First-principles data

## TaWRu4Pt2 (space group C2/m)
HSE results
density of states within about 0.2 eV of the Fermi energy: 0.376 states/eV per atom

## orthorhombic ScTlTe3 (space group Cmc2_1)
rVV10 results
density of states within about 0.2 eV of the Fermi energy: 0.240 states/eV per atom

## Sr2FeMoS6 (space group Fm-3m)
GGA-PBEsol results
density of states within about 0.2 eV of the Fermi energy: 0.730 states/eV per atom
degree of spin polarisation around E_F: 1.20 %

## rhombohedral Sr2CdCu (space group R3m)
HSE results
density of states within about 0.2 eV of the Fermi energy: 0.608 states/eV per atom
mean Fermi velocity ⟨v_F⟩: 5.731 10⁵ m/s

## cubic Ta3Ni (space group Pm-3n), in the Ta3Ru lattice
r²SCAN results
remark: doubtful: the average over energy may be far from the value at the Fermi level itself, and can even change the other way
density of states within about 0.2 eV of the Fermi energy: 0.948 states/eV per atom

## tetragonal Ti6RuRh (space group I4/mmm)
r2SCAN+SOC results
density of states within about 0.2 eV of the Fermi energy: 1.169 states/eV per atom

## monoclinic Mg2ZrTaN4 (space group P2/m)
r²SCAN results
density of states within about 0.2 eV of the Fermi energy: 0.199 states/eV per atom

## tetragonal LaCoAl6 (space group P4/mmm)
DFT-LDA results
density of states within about 0.2 eV of the Fermi energy: 0.418 states/eV per atom

## TiNbMo3Al3 (space group Pmm2), +1.5% shear strain between [100] and [001]
r²SCAN results
density of states within about 0.2 eV of the Fermi energy: 0.622 states/eV per atom
strain energy E_s: 1.452 meV per atom
tangential stress: 1.965 GPa

## rhombohedral ZrTi2MoN4 (space group R3m)
DFT-LDA results
remark: doubtful: the average over energy may be far from the value at the Fermi level itself, and can even change the other way
density of states within about 0.2 eV of the Fermi energy: 0.450 states/eV per atom

## VWCN (space group P3m1), on the lattice of NbWCN
DFT-LDA results
density of states within about 0.2 eV of the Fermi energy: 0.659 states/eV per atom

## rhombohedral PdPt2Sb2 (space group R-3m)
r2SCAN+SOC results
density of states within about 0.2 eV of the Fermi energy: 0.366 states/eV per atom